DFT results

We ran r²SCAN on Cs2HgF4 [I4/mmm] and found that its dω/dP of the highest-frequency Γ-point mode is 26.96 cm⁻¹ per GPa, its Grüneisen parameter γ of the highest Γ-point mode is 2.67, its pressure coefficient of the highest-frequency Raman mode is 4.71 cm⁻¹ per GPa, its lowest Grüneisen coefficient of Brillouin-zone-centre vibrations with frequencies exceeding 50 cm⁻¹ is -0.26, its bulk modulus B under hydrostatic conditions is 34 GPa and its maximum phonon frequency ω_max at the Gamma point (no NAC) is 342 1/cm.
When NbO(PO4) [P4/nmm] is calculated with r²SCAN, the dω/dP of the highest-frequency Γ-point mode is 7.06 cm⁻¹ per GPa, the Grüneisen parameter γ of the highest Γ-point mode is 0.62, the pressure coefficient of the highest-frequency Raman mode is 6.45 cm⁻¹ per GPa, the lowest Grüneisen coefficient of Brillouin-zone-centre vibrations with frequencies exceeding 50 cm⁻¹ is -2.67, the bulk modulus B under hydrostatic conditions is 99 GPa and the maximum phonon frequency ω_max at the Gamma point (no NAC) is 1135 1/cm.